Computed values

- TmRuF7 (P21/m): r²SCAN E(VB) − E(VB−1) in the spin channel of the valence-band maximum 0.70 eV
- In2Ge2O7 (Fd-3m), Ge on In's site, in the growth that favours it most: r²SCAN with HSE06 band edges (remark: further charges may be stable) defect formation energy at mid-gap 0.38 eV
- In4GaB2As7 (No. 44), neutral In monovacancy (site 1 of 2), supercell size: 28 atoms, reference: pure elements: r²SCAN E_form 2.78 eV
- HfNb5C6 (C2/m): r²SCAN interband contribution to ε2 at 3 eV 8.6, interband contribution to ε2 at 5 eV 13
- K2Zn2Be2Si3O11 (No. 74), T = 300 K: r²SCAN percentage ratio of third-order to harmonic forces under classical thermal sampling 14, 4ph percentage of the scattering rate of heat-carrying modes 23, 100 × κC/(κP + κC) 20
- Zr-Ta compound ZrTa7 (No. 123): r²SCAN lowest optical phonon frequency at Γ (imaginary shown as negative) 67.80 1/cm
- C22H18CuN2O18Yb2 (No. 2): r²SCAN+rVV10 valence band effective density of states Nv at 300 K 4.7e+20 cm^-3, E(VB) − E(VB−1) in the spin channel of the valence-band maximum 0.62 eV, splitting between the highest spin-up and highest spin-down valence states 0.34 eV
- spinel MgTi2O4, [111] axis strained uniaxially by -1.2%: r²SCAN V/N 10.8 Å³ per atom
- Sm-Rh compound SmRh (No. 221), (110)-oriented surface: r²SCAN surface energy 1.22 J m-2
- La-Au-Al compound La2AuAl7 (No. 99), neutral La monovacancy (next to 16 Al), supercell of 40 atoms: optB88-vdW average DOS within approximately ±0.4 eV of the Fermi level 0.344 states/eV per atom
- indium gallium nitride (InGaN2) (No. 166), under an applied pressure of 3 GPa: PBEsol lowest optical phonon frequency at Γ (imaginary shown as negative) 132.1 1/cm, direction-averaged lattice contribution to the thermal conductivity at 300 K 6.772 W m-1 K-1, lattice thermal conductivity perpendicular to the c axis at 300 K 6.230 W m-1 K-1, lattice thermal conductivity in the c direction at 300 K 7.857 W m-1 K-1, Tr(κL)/3 at 300 K with zero isotopic mass variance 6.787 W m-1 K-1
- Ga2O(PO4) (No. 2): r²SCAN bulk elastic modulus 108 GPa